Computed values

r2SCAN+rVV10 run on Zr3AlN(010) on a RuSi(110) substrate finished: shortest interatomic distance across the interface = 2.52 Å, interface dipole = -1.36 eV
PET-OMat-S (machine-learned potential) run on GdPt2Ge2 (gadolinium platinum germanide) (space group P4/nmm, tetragonal) finished: mean atomic volume = 19.0 Å^3/atom
r2SCAN+rVV10 run on Ag3Br2Cl4 (space group C2/m, monoclinic) finished: in-plane electron mass = 4.0 m_e, electron DOS mass m_de = 4.4 m_e, effective DOS N_c (T = 300 K) = 2.3e+20 cm⁻³, energy difference from the first conduction band to the next with the same spin = 0.94 eV, hole eff. mass = 1.6 m_e, hole effective mass parallel to the layers = 1.3 m_e
DFT (r2SCAN) run on germanium(IV) oxide (GeO2) (space group P21/c, monoclinic), (1 0 -1) face finished: surface energy = 1.52 J/m^2